Calculated properties

- monoclinic SrP4 in P2_1/c, #14, neutral missing phosphorus atom (4-fold site), 30 atoms/cell: HSE theoretical energy gap between occupied and unoccupied states 0.474 eV, net spin magnetic moment per cell 1 Bohr magnetons, maximum local spin moment 0.264 Bohr magnetons
- orthorhombic Al2MnWO8 in Cmmm, #65, neutral missing oxygen atom (next to 1 Al, 1 Mn and 1 W), 48 atoms/cell: rMS-RPBEl theoretical energy gap between occupied and unoccupied states 0.407 eV